Calculated properties

[r2SCAN meta-GGA] LaCuS2(11-20) [P3m1], 6.1 Å thick layer: mean distance to the nearest neighbour = 2.398 Å, distance between the film's outermost nuclei = 4.333 Å, shortest distance between two atoms = 2.222 Å